First-principles data

## Sr2ZrPbO6 [P4/mmm]
PBEsol results
cell volume: 147.2 Å³
number of atoms in the cell: 10

## TaFeSr₂O₆ [I4/m, tetragonal]
r2SCAN+U results
cell volume (Z = 2): 250.6 Å³

## Cd2Hg3Se5 [R3m]
BEEF-vdW results
cell volume (hexagonal axes): 941.6 Å³
number of atoms in the cell: 30

## Tl2SnPbI6 [P4/m]
PBE results
cell volume: 466.2 Å³
number of atoms in the cell: 10

## Sr₂BN₅ [R3̄m, rhombohedral]
PBEsol results
cell volume (hexagonal axes, Z = 3): 426.5 Å³

## GaZn₂La₂ [C2/m, monoclinic]
r²SCAN results
cell volume: 479.6 Å³
number of atoms in the cell: 20
volume per atom: 23.98 Å³

## face-centered cubic Pd
r²SCAN results
cell volume: 59.92 Å³
number of atoms in the cell: 4
volume per atom: 14.98 Å³

## Rh₂MnO₄ [Fd3̄m, cubic]
r²SCAN results
cell volume (Z = 8): 638.4 Å³